Simulation summary

formula & symmetry & functional & result \\
\hline
Pd$_{2}$BaAs$_{2}$ & #11 & DFT-r2SCAN & unscreened plasma energy of free electrons 4.05 eV; least unscreened plasma energy over polarisations 1.52 eV; lowest plasmon 12.59 eV; plasmonic quality −ε1/ε2 at 633 nm 0.63; sunlight absorbed by an opaque piece 42 %; daylight through a 10 nm film 55 % \\
La2MgPt3Sn4 & P-4m2 & DFT-r2SCAN & unscreened plasma energy of free electrons 4.36 eV; least unscreened plasma energy over polarisations 3.31 eV; lowest plasmon 13.04 eV; sunlight absorbed by an opaque piece 46 %; daylight through a 10 nm film 29 %; width of hyperbolic range 0.00 eV \\
GaZn$_{2}$Pt & #194 & DFT-r2SCAN & unscreened plasma energy of free electrons 6.35 eV; least unscreened plasma energy over polarisations 4.18 eV; lowest plasmon 15.26 eV; sunlight absorbed by an opaque piece 41 %; daylight through a 10 nm film 27 %; width of hyperbolic range 0.18 eV \\
Cu$_{3}$ScSi$_{2}$ & #71 & DFT-r2SCAN & unscreened plasma energy of free electrons 3.58 eV; least unscreened plasma energy over polarisations 2.73 eV; lowest plasmon 16.25 eV; sunlight absorbed by an opaque piece 46 %; daylight through a 10 nm film 21 %; width of hyperbolic range 0.00 eV \\
SrIn4Ga3 & P4/mmm & DFT-r2SCAN & unscreened plasma energy of free electrons 5.44 eV; least unscreened plasma energy over polarisations 3.16 eV; lowest plasmon 11.67 eV; plasmonic quality −ε1/ε2 at 633 nm 0.09; sunlight absorbed by an opaque piece 31 %; daylight through a 10 nm film 14 % \\
MnTiAs & #189 & DFT-r2SCAN & unscreened plasma energy of free electrons 2.36 eV; lowest plasmon 20.03 eV; sunlight absorbed by an opaque piece 46 %; daylight through a 10 nm film 25 %; mean interband ε2 from 800 to 2500 nm 35 \\
Sc2W2C3 & C2/m & DFT-r2SCAN & unscreened plasma energy of free electrons 3.58 eV; least unscreened plasma energy over polarisations 2.63 eV; lowest plasmon 21.07 eV; sunlight absorbed by an opaque piece 48 %; daylight through a 10 nm film 32 %; width of hyperbolic range 0.00 eV \\
Ga$_{5}$RuSc$_{6}$ & #65 & DFT-r2SCAN & unscreened plasma energy of free electrons 2.27 eV; least unscreened plasma energy over polarisations 2.00 eV; lowest plasmon 14.45 eV; sunlight absorbed by an opaque piece 43 %; daylight through a 10 nm film 20 %; width of hyperbolic range 0.00 eV \\
CsCl-type dysprosium antimonide & - & r²SCAN+rVV10 & unscreened plasma energy of free electrons 4.01 eV; lowest plasmon 15.40 eV; sunlight absorbed by an opaque piece 48 %; daylight through a 10 nm film 38 %; mean interband ε2 from 800 to 2500 nm 24 \\
Ti$_{3}$Te$_{2}$ & #139 & r²SCAN+rVV10 & unscreened plasma energy of free electrons 1.97 eV; least unscreened plasma energy over polarisations 0.93 eV; lowest plasmon 18.37 eV; sunlight absorbed by an opaque piece 54 %; daylight through a 10 nm film 31 %; width of hyperbolic range 0.00 eV \\
SnNi$_{2}$Tm$_{2}$ & #127 & DFT-r2SCAN & unscreened plasma energy of free electrons 4.23 eV; least unscreened plasma energy over polarisations 3.33 eV; lowest plasmon 15.30 eV; plasmonic quality −ε1/ε2 at 633 nm 0.11; sunlight absorbed by an opaque piece 40 %; daylight through a 10 nm film 25 % \\
Nb$_{4}$KO$_{5}$F & #123 & DFT-r2SCAN & unscreened plasma energy of free electrons 2.58 eV; least unscreened plasma energy over polarisations 0.91 eV; lowest plasmon 2.66 eV; width of clear window above plasmon 0.00 eV; sunlight absorbed by an opaque piece 62 %; daylight through a 10 nm film 34 % \\
Y3Au2Ga7 & Cmmm & DFT-r2SCAN & unscreened plasma energy of free electrons 4.54 eV; least unscreened plasma energy over polarisations 2.79 eV; lowest plasmon 13.90 eV; plasmonic quality −ε1/ε2 at 633 nm 0.21; sunlight absorbed by an opaque piece 38 %; daylight through a 10 nm film 21 % \\
MgNi3Zn4 & P4/mmm & DFT-r2SCAN & unscreened plasma energy of free electrons 5.97 eV; least unscreened plasma energy over polarisations 5.38 eV; lowest plasmon 13.37 eV; plasmonic quality −ε1/ε2 at 633 nm 0.36; sunlight absorbed by an opaque piece 35 %; daylight through a 10 nm film 37 % \\
SnTiCu$_{2}$ & #59 & DFT-r2SCAN & unscreened plasma energy of free electrons 3.71 eV; least unscreened plasma energy over polarisations 2.82 eV; lowest plasmon 14.58 eV; sunlight absorbed by an opaque piece 47 %; daylight through a 10 nm film 33 %; width of hyperbolic range 0.00 eV \\
ScZrNi2Sn2 & R3m & DFT-r2SCAN & unscreened plasma energy of free electrons 2.57 eV; least unscreened plasma energy over polarisations 2.19 eV; lowest plasmon 14.95 eV; sunlight absorbed by an opaque piece 56 %; daylight through a 10 nm film 30 %; width of hyperbolic range 0.00 eV \\